First-principles data

When CsTlTiF$_6$ [P312, trigonal] (on the lattice of CsTlZrF6) is calculated with DFT (PBEsol) (remark: without LO-TO splitting), the highest phonon wavenumber at q = 0 (without LO–TO splitting) is 564 1/cm.
When RhPt2Ge4 [C2/m] is calculated with SevenNet-0 (machine-learned potential) (remark: without LO-TO splitting), the highest phonon wavenumber at q = 0 (without LO–TO splitting) is 231 1/cm.
We ran DFT-LDA on Zr$_5$Hg [P4/mmm, tetragonal] (remark: without LO-TO splitting) and found that its highest phonon wavenumber at q = 0 (without LO–TO splitting) is 205 1/cm.
When GaVO$_4$ [C2/m, monoclinic] is calculated with DFT (r2SCAN) (remark: without LO-TO splitting), the highest phonon wavenumber at q = 0 (without LO–TO splitting) is 964 1/cm.